1. MgY<sub>2</sub>GeSb (space group #26): PET-MAD-S 1.6 (machine-learned potential) mean atomic volume 24.5 A^3/atom
2. GdRu<sub>4</sub>Sn<sub>4</sub>Sb<sub>2</sub> (space group #121): r2SCAN E<sub>form</sub> -0.38 eV per atom